Calculated properties

rhombohedral Y3Pd8Au in R3m, no. 160 by r²SCAN -> absorption of a small sphere in water (400 to 700 nm) 15 μm²/μm³, absorption of a small sphere in water (700 to 1350 nm) 5.3 μm²/μm³
hexagonal V4GeAsN2 in P-6m2, no. 187 by r²SCAN -> reflectance (450 nm) 48 %, reflectance (550 nm) 55 %, reflectance (633 nm) 57 %, reflectance (650 nm) 58 %
monoclinic ordered AgInTe1.5Se0.5 in C2, no. 5 by HSE -> volume 32.6 Å³/atom
BaSr3O3 in Imm2, +1% biaxial strain in the (001) plane by GGA-PBEsol (remark: doubtful: the gap is so narrow that the bands may be inverted) -> mean electron effective mass 0.24 m_e
SnGe9Si6 in R3m, neutral Ge vacancy (site 5 of 9), 48-atom cell, from the pure elements by r2SCAN+SOC (remark: doubtful: it includes the strain energy of another functional's geometry) -> formation energy 2.94 eV
orthorhombic SrYSi3 in Cmcm, no. 63 by r²SCAN -> colour CIELAB (L*) 67, colour CIELAB (a*) 11, colour CIELAB (b*) -1, colour CIELAB (C*) 11
tetragonal VFe2 in I4/mmm, no. 139 by r²SCAN (remark: doubtful) -> lowest optical phonon at the zone centre (negative if imaginary) 232.9 cm⁻¹
tetragonal Mn3RuIr12 in P4/mmm, no. 123 by r²SCAN -> theoretical band gap with spin-orbit coupling 0.00 eV
monoclinic Ca2Pt2Ga in C2/c, no. 15 by r²SCAN -> states at the Fermi level 0.30 per eV per atom
tetragonal RbPdVS4 in I4/mcm, no. 140 by r2SCAN+rVV10 -> elastic constant (C11) 32.6 GPa, elastic constant (C12) 6.9 GPa, elastic constant (C13) 7.6 GPa, elastic constant (C33) 94.8 GPa, elastic constant (C44) 4.0 GPa, elastic constant (C66) 5.6 GPa
tetragonal Cu2MgGeTe4 in I-42m, no. 121, evaluated at temperature T = 300 K by r2SCAN+rVV10 -> frequency below which heat is carried in 100 nm grains (50%) 42 cm-1, frequency below which heat is carried in 100 nm grains (90%) 92 cm-1
CaF2-type nickel disilicide by vdW-DF3-opt2 -> density of states within about 0.2 eV of the Fermi level 0.296 states/eV per atom, mean Fermi velocity 6.875 10⁵ m/s
tetragonal ZrNi2In5(100) in I4/mmm, no. 139, 6.5 Å thick by HSE (remark: doubtful: it includes the strain energy of another functional's geometry) -> surface energy 1.13 J/m2
tetragonal MgRh4(101) in I4/m, no. 87, outermost layer Mg, subsurface Rh and, on the other side, outermost layer Rh, subsurface Rh, Rh and Rh by r²SCAN -> mean surface energy 2.20 J/m², mean tensile surface stress averaged over directions 2.0 N/m
monoclinic Zn2CrO4 in C2/c, no. 15 by MACE-MPA-0 (machine-learned potential) -> volume 14.9 Å³/atom
YbMo6S8 in R-3 by r²SCAN -> hydrostatic bulk modulus 75.1 GPa